DFT results

DFT-r2SCAN predicts that tetragonal Ir3W2Mg (No. 123) has an average partial charge on magnesium by Bader partitioning of 1.59 e, an average partial charge on tungsten by Bader partitioning of 1.01 e and an average partial charge on iridium by Bader partitioning of -1.20 e.

DFT-r2SCAN gives Sr3AgSn3 (C2/m) an average partial charge on strontium by Bader partitioning of 1.36 e, an average partial charge on silver by Bader partitioning of -0.65 e and an average partial charge on tin by Bader partitioning of -1.14 e.

DFT-r2SCAN gives orthorhombic Zn2GeAs4 (No. 62) (temp. 600 K) a κL ∥ a (within one 100 nm grain) of 1.3 W/m·K, a b-axis lattice thermal conductivity of a single 100 nm grain of 1.9 W/m·K and a κL along c in a single 100 nm grain of 1.6 W/m·K.

SevenNet-l3i5 (machine-learned potential) gives hexagonal Ga2PtRhTi2 (No. 187) (+2.4% biaxial strain in (0001), no Poisson relaxation) a lowest zone-center optical phonon frequency (negative if imaginary) of 46.29 cm⁻¹.